Calculated properties

## AgAtIn₂Te₃ in Cm, monoclinic
r2SCAN + SOC results
band gap Eg including spin-orbit coupling (r2SCAN): 0.54 eV

## RaY2PdO5 in P4/mbm
r2SCAN + SOC results
band gap Eg including spin-orbit coupling (r2SCAN): 2.41 eV

## BiMg₂O₆Rh in R3, rhombohedral
r2SCAN + SOC results
band gap Eg including spin-orbit coupling (r2SCAN): 0.14 eV

## Na₂Sc₂Se₆Zr in C2/m, monoclinic
r2SCAN + SOC results
band gap Eg including spin-orbit coupling (r2SCAN): 1.14 eV

## As₂O₇RbSc in P2₁/c, monoclinic
r2SCAN + SOC results
band gap Eg including spin-orbit coupling (r2SCAN): 4.63 eV

## LiP₂YZn in P3m1, trigonal
r2SCAN + SOC results
band gap Eg including spin-orbit coupling (r2SCAN): 0.73 eV

## C6H6N4O4 in P-1
r2SCAN + SOC results
band gap Eg including spin-orbit coupling (r2SCAN): 1.64 eV

## blödite (Na₂Mg(SO₄)₂·4H₂O)
r2SCAN + SOC results
band gap Eg including spin-orbit coupling (r2SCAN): 6.07 eV

## BaCuSTe₂Y in Cmcm, orthorhombic
r2SCAN + SOC results
band gap Eg including spin-orbit coupling (r2SCAN): 0.68 eV

## Be₂F₈Na₂Sr in R3̄m, rhombohedral
r2SCAN + SOC results
band gap Eg including spin-orbit coupling (r2SCAN): 8.13 eV

## BiNaO₈TeW in I4̄, tetragonal
r2SCAN + SOC results
band gap Eg including spin-orbit coupling (r2SCAN): 3.11 eV

## RbGa3Cl8 in C2/m
r2SCAN + SOC results
band gap Eg including spin-orbit coupling (r2SCAN): 4.37 eV

## O₄PSn in P2₁/c, monoclinic
r2SCAN + SOC results
band gap Eg including spin-orbit coupling (r2SCAN): 4.00 eV

## HfO₃Rb₂ in Cmcm, orthorhombic
r2SCAN + SOC results
band gap Eg including spin-orbit coupling (r2SCAN): 4.22 eV

## B₂O₆RaSn in R3̄, rhombohedral
r2SCAN + SOC results
band gap Eg including spin-orbit coupling (r2SCAN): 4.36 eV